Calculated properties

Formula & Space group & Case & Theory & Remark & Result \\
\hline
α-quartz SiO2 & P3_221 & complex formed by substitutional S on the O site and substitutional Hf on the Si site & HSE06 hybrid DFT & the host may rearrange around Hf_Si–S_O(+2) & trap level Et − Ev (2+/+) 1.07 eV; trap depth Ec − Et (2+/+) 6.71 eV \\
In2MoO6 & P42/mnm & F on O's site, site 4f at 0.28 0.28 0 & r²SCAN with HSE06 band edges & further charges may be stable; Its formation energy is below zero at every Fermi level, so either the crystal takes up this defect in bulk, or a competing phase that would limit it isn't listed & trap level Et − Ev (+/0) 2.16 eV; donor ionization energy (+/0) 0.15 eV \\
Bi7Ta3O18 & P1 & O vacancy, site 1a at 0.32 0.47 0.93 & DD-RSH-CAM & further charges may be stable & trap level Et − Ev (2+/0) 2.95 eV; trap depth Ec − Et (2+/0) 1.25 eV \\
wurtzite GaN & P63mc & interstitial N next to interstitial N & r2SCAN meta-GGA & at or just beyond a band edge in HSE06 & acceptor ionization energy (0/-) 2.61 eV \\
zircon-type VLaO4 & - & substitutional Cr on the vanadium site & r²SCAN with HSE06 band edges & - & trap level Et − Ev (+/0) 2.87 eV; donor ionization energy (+/0) 1.72 eV; acceptor ionization energy (0/-) 3.41 eV; trap depth Ec − Et (0/-) 1.17 eV \\
orthorhombic Tb2BaS4 & Pnma & substitutional La on the Ba site & HSE06 hybrid DFT & 4f levels left out & trap level Et − Ev (+/0) 2.55 eV; donor ionization energy (+/0) 0.03 eV \\
KSrF3 & Pmmn & F vacancy, site 2b at 0.25 0.75 0.09 & r²SCAN with HSE06 band edges & By its imaginary polar vibration the perfect crystal would distort at 0 K, and these numbers are for the undistorted form & trap level Et − Ev (+/0) 6.87 eV; donor ionization energy (+/0) 1.36 eV; acceptor ionization energy (0/-) 7.96 eV; trap depth Ec − Et (0/-) 0.27 eV \\
tetragonal Cd2HgMgS4 & I-42m & substitutional N on the S site & r²SCAN+rVV10 with HSE06 band edges & - & trap level Et − Ev (3+/2+) 0.05 eV; trap depth Ec − Et (3+/2+) 2.16 eV; trap level Et − Ev (2+/+) 0.41 eV; trap depth Ec − Et (2+/+) 1.81 eV; trap level Et − Ev (+/-) 0.73 eV; trap depth Ec − Et (+/-) 1.49 eV \\